First-principles data

- orthorhombic AlNaK2As2 [No. 72], calculated at 300 K: r2SCAN+rVV10 median group speed of heat-carrying modes in the direction of poorest heat conduction 1.4 km s⁻¹, median τ of heat-carrying phonons along the direction of lowest κ 9.3 ps
- rhombohedral Li3VO4·6H2O [No. 146], calculated at 300 K: DFT-r2SCAN median group velocity of heat-carrying phonons 2.8 km s⁻¹
- orthorhombic Sn2Ca5P6 [No. 55], calculated at 300 K: DFT-r2SCAN median v_g (heat carriers, highest-κ direction) 1.9 km s⁻¹, median relaxation time of heat-carrying phonons along the highest-κ direction 4.7 ps
- YbB2O4 [Pbcn], at 300 K: DFT-r2SCAN median group speed of heat-carrying modes in the direction of poorest heat conduction 1.6 km s⁻¹, median τ of heat-carrying phonons along the direction of lowest κ 11 ps
- GeS [P21/m], at 300 K: r2SCAN+rVV10 median v_g (heat carriers, highest-κ direction) 2.0 km s⁻¹, median relaxation time of heat-carrying phonons along the highest-κ direction 6.4 ps
- brannerite V2CdO6, calculated at 300 K: DFT-r2SCAN median v_g (heat carriers, highest-κ direction) 2.5 km s⁻¹, median relaxation time of heat-carrying phonons along the highest-κ direction 1.6 ps
- AcOBr [P4/nmm], at 600 K: DFT-r2SCAN median group speed of heat-carrying modes in the direction of poorest heat conduction 0.95 km s⁻¹, median τ of heat-carrying phonons along the direction of lowest κ 6.1 ps
- monoclinic OsSc4Cl4 [No. 15], calculated at 600 K: DFT-r2SCAN median v_g (heat carriers, highest-κ direction) 2.3 km s⁻¹, median relaxation time of heat-carrying phonons along the highest-κ direction 3.0 ps
- orthorhombic Ga2S3 [No. 36], calculated at 300 K: r2SCAN+rVV10 median group speed of heat-carrying modes in the direction of poorest heat conduction 1.8 km s⁻¹, median τ of heat-carrying phonons along the direction of lowest κ 43 ps
- orthorhombic In2ZnO4 [No. 62], calculated at 300 K: DFT-r2SCAN median group speed of heat-carrying modes in the direction of poorest heat conduction 1.7 km s⁻¹, median τ of heat-carrying phonons along the direction of lowest κ 13 ps
- Ba2AlSbSe5 [Cmc21], at 300 K: r2SCAN+rVV10 median v_g (heat carriers, highest-κ direction) 1.4 km s⁻¹, median relaxation time of heat-carrying phonons along the highest-κ direction 4.1 ps
- rhombohedral LaNaSe2 [No. 166], calculated at 300 K: r2SCAN+rVV10 median v_g (heat carriers, highest-κ direction) 1.5 km s⁻¹, median relaxation time of heat-carrying phonons along the highest-κ direction 9.7 ps